Computed values

r2SCAN + SOC predicts that holes in Ba3Ta2O8 [R-3m] (remark: The holes are so heavy that they may hop rather than move in bands, which the calculation assumes) has a Seebeck coefficient (1e+18 cm⁻³ doping, 600 K) of 840 μV/K, a Seebeck coefficient (1e+19 cm⁻³ doping, 600 K) of 641 μV/K, a Seebeck coefficient (1e+20 cm⁻³ doping, 600 K) of 443 μV/K and a Seebeck coefficient (1e+21 cm⁻³ doping, 600 K) of 243 μV/K. r2SCAN + SOC gives electrons in Ba8In8O19 [Cm] a Seebeck coefficient (1e+18 cm⁻³ doping, 600 K) of -508 μV/K, a Seebeck coefficient (1e+19 cm⁻³ doping, 600 K) of -312 μV/K, a Seebeck coefficient (1e+20 cm⁻³ doping, 600 K) of -135 μV/K and a Seebeck coefficient (1e+21 cm⁻³ doping, 600 K) of -19 μV/K. r2SCAN + SOC predicts that electrons in Bi3O5 [P-1] has a Seebeck coefficient (1e+18 cm⁻³ doping, 600 K) of -727 μV/K, a Seebeck coefficient (1e+19 cm⁻³ doping, 600 K) of -528 μV/K, a Seebeck coefficient (1e+20 cm⁻³ doping, 600 K) of -331 μV/K and a Seebeck coefficient (1e+21 cm⁻³ doping, 600 K) of -136 μV/K. HSE06 + SOC predicts that electrons in Rb2ZnH4 [Pnma] has a Seebeck coefficient (1e+18 cm⁻³ doping, 600 K) of -659 μV/K, a Seebeck coefficient (1e+19 cm⁻³ doping, 600 K) of -461 μV/K, a Seebeck coefficient (1e+20 cm⁻³ doping, 600 K) of -266 μV/K and a Seebeck coefficient (1e+21 cm⁻³ doping, 600 K) of -87 μV/K. r2SCAN + SOC gives holes in SrCl2·2H2O [C2/c] a Seebeck coefficient (1e+18 cm⁻³ doping, 600 K) of 734 μV/K, a Seebeck coefficient (1e+19 cm⁻³ doping, 600 K) of 536 μV/K, a Seebeck coefficient (1e+20 cm⁻³ doping, 600 K) of 338 μV/K and a Seebeck coefficient (1e+21 cm⁻³ doping, 600 K) of 149 μV/K. HSE06 + SOC gives electrons in BaSrCr2O8 [R-3] (remark: The electrons are so heavy that they may hop rather than move in bands, which the calculation assumes) a Seebeck coefficient (1e+18 cm⁻³ doping, 600 K) of -874 μV/K, a Seebeck coefficient (1e+19 cm⁻³ doping, 600 K) of -675 μV/K, a Seebeck coefficient (1e+20 cm⁻³ doping, 600 K) of -477 μV/K and a Seebeck coefficient (1e+21 cm⁻³ doping, 600 K) of -278 μV/K. HSE06 + SOC predicts that electrons in Ag2Al2GeO6 [C2/m] has a Seebeck coefficient (1e+18 cm⁻³ doping, 600 K) of -508 μV/K, a Seebeck coefficient (1e+19 cm⁻³ doping, 600 K) of -312 μV/K and a Seebeck coefficient (1e+20 cm⁻³ doping, 600 K) of -136 μV/K. HSE06 + SOC gives holes in lithium hydrogen tartrate (C4H5LiO6) [P21] (remark: The holes are so heavy that they may hop rather than move in bands, which the calculation assumes) a Seebeck coefficient (1e+18 cm⁻³ doping, 600 K) of 824 μV/K, a Seebeck coefficient (1e+19 cm⁻³ doping, 600 K) of 626 μV/K, a Seebeck coefficient (1e+20 cm⁻³ doping, 600 K) of 427 μV/K and a Seebeck coefficient (1e+21 cm⁻³ doping, 600 K) of 225 μV/K. HSE06 + SOC predicts that holes in BN [P63/mmc] has a Seebeck coefficient (1e+18 cm⁻³ doping, 600 K) of 629 μV/K, a Seebeck coefficient (1e+19 cm⁻³ doping, 600 K) of 432 μV/K, a Seebeck coefficient (1e+20 cm⁻³ doping, 600 K) of 239 μV/K and a Seebeck coefficient (1e+21 cm⁻³ doping, 600 K) of 86 μV/K. HSE06 + SOC gives holes in orthorhombic Li2NiO2 a Seebeck coefficient (1e+18 cm⁻³ doping, 600 K) of 831 μV/K, a Seebeck coefficient (1e+19 cm⁻³ doping, 600 K) of 632 μV/K, a Seebeck coefficient (1e+20 cm⁻³ doping, 600 K) of 435 μV/K and a Seebeck coefficient (1e+21 cm⁻³ doping, 600 K) of 244 μV/K. r2SCAN + SOC gives electrons in Ag2ZnSiTe4 [I-4] (remark: The undoped crystal's own electrons and holes change the coefficient by 10 μV/K or more up to 10¹⁸ per cm³ at 900 K, and the second set's often at heavier doping and lower temperature too. Those values hang on the gap, and on giving electrons and holes the same relaxation time. r2SCAN usually makes a gap too narrow. HSE06 gives these bands a gap of 1.38 eV) a Seebeck coefficient (1e+18 cm⁻³ doping, 600 K) of -451 μV/K, a Seebeck coefficient (1e+19 cm⁻³ doping, 600 K) of -276 μV/K, a Seebeck coefficient (1e+20 cm⁻³ doping, 600 K) of -148 μV/K and a Seebeck coefficient (1e+21 cm⁻³ doping, 600 K) of -66 μV/K. r2SCAN + SOC gives electrons in thorium nitride bromide (ThNBr) [P4/nmm] a Seebeck coefficient (1e+18 cm⁻³ doping, 600 K) of -543 μV/K, a Seebeck coefficient (1e+19 cm⁻³ doping, 600 K) of -346 μV/K, a Seebeck coefficient (1e+20 cm⁻³ doping, 600 K) of -163 μV/K and a Seebeck coefficient (1e+21 cm⁻³ doping, 600 K) of -41 μV/K. HSE06 + SOC predicts that electrons in lithium calcium silicate (Li2CaSiO4) [I-42m] has a Seebeck coefficient (1e+18 cm⁻³ doping, 600 K) of -494 μV/K, a Seebeck coefficient (1e+19 cm⁻³ doping, 600 K) of -298 μV/K and a Seebeck coefficient (1e+20 cm⁻³ doping, 600 K) of -124 μV/K. r2SCAN + SOC predicts that electrons in zircon-type holmium orthovanadate has a Seebeck coefficient (1e+18 cm⁻³ doping, 600 K) of -608 μV/K, a Seebeck coefficient (1e+19 cm⁻³ doping, 600 K) of -410 μV/K, a Seebeck coefficient (1e+20 cm⁻³ doping, 600 K) of -219 μV/K and a Seebeck coefficient (1e+21 cm⁻³ doping, 600 K) of -74 μV/K. r2SCAN + SOC predicts that holes in ZrSiS [P4/nmm] (remark: The undoped crystal's own electrons and holes change the coefficient by 10 μV/K or more up to 10²⁰ per cm³ at 300 K, up to 10²¹ at 600 K and up to 10²¹ at 900 K, and the second set's often at heavier doping and lower temperature too. Those values hang on the overlap, and on giving electrons and holes the same relaxation time. r2SCAN can close a real gap) has a Seebeck coefficient (1e+20 cm⁻³ doping, 600 K) of 24 μV/K. r2SCAN + SOC predicts that holes in Rb2KYF6 [P21/c] (remark: The holes are so heavy that they may hop rather than move in bands, which the calculation assumes) has a Seebeck coefficient (1e+18 cm⁻³ doping, 600 K) of 919 μV/K, a Seebeck coefficient (1e+19 cm⁻³ doping, 600 K) of 721 μV/K, a Seebeck coefficient (1e+20 cm⁻³ doping, 600 K) of 523 μV/K and a Seebeck coefficient (1e+21 cm⁻³ doping, 600 K) of 326 μV/K.